We ran r2SCAN+rVV10 on melt-quenched amorphous tin aluminum oxide (Al/(Sn+Al) = 0.27) (remark: a learned potential made the glass) and found that its vibrational entropy at 300 K is 2.14 k_B per atom and its zero-point energy is 74.4 meV/atom.
We ran r2SCAN+rVV10 on melt-quenched amorphous Te-As-Se-Ge (28 at.% As, 22 at.% Se and 21 at.% Ge, balance Te) (remark: a learned potential made the glass) and found that its vibrational entropy at 300 K is 5.11 k_B per atom and its zero-point energy is 24.9 meV/atom.
We ran r2SCAN+rVV10 on melt-quenched amorphous hafnium silicon aluminum oxide (Si/(Hf+Si+Al) = 0.35, Al/(Hf+Si+Al) = 0.17) (remark: a learned potential made the glass) and found that its vibrational entropy at 300 K is 2.06 k_B per atom and its zero-point energy is 84.2 meV/atom.
We ran r2SCAN+rVV10 on melt-quenched amorphous Se-Te-As (27 at.% Te and 5 at.% As, balance Se) (remark: a learned potential made the glass) and found that its vibrational entropy at 300 K is 5.59 k_B per atom and its zero-point energy is 21.7 meV/atom.
We ran r2SCAN+rVV10 on melt-quenched amorphous GeSeS (atomic ratio Ge:Se:S = 50:25:25) (remark: a learned potential made the glass) and found that its vibrational entropy at 300 K is 4.35 k_B per atom and its zero-point energy is 31.7 meV/atom.
When amorphous Ge50Pb36Al14 oxide is calculated with r2SCAN+rVV10 (remark: a learned potential made the glass), the vibrational entropy at 300 K is 2.83 k_B per atom and the zero-point energy is 68.7 meV/atom.
We ran r2SCAN+rVV10 on melt-quenched amorphous (Zr0.53Hf0.47)O2 (remark: a learned potential made the glass) and found that its vibrational entropy at 300 K is 2.35 k_B per atom and its zero-point energy is 67.9 meV/atom.
We ran r2SCAN+rVV10 on melt-quenched amorphous Te-Sb (29 at.% Sb, balance Te) (remark: a learned potential made the glass) and found that its vibrational entropy at 300 K is 6.17 k_B per atom and its zero-point energy is 16.3 meV/atom.